Simulation summary

Formula & Space group & Theory & Cell volume V [Å³] & Number of formula units Z & Volume per atom [Å³] \\
\hline
In$_{4}$AlAs$_{5}$ & I$\bar{4}$ & SevenNet-0 (machine-learned potential) & 566.1 & 2 & 28.31 \\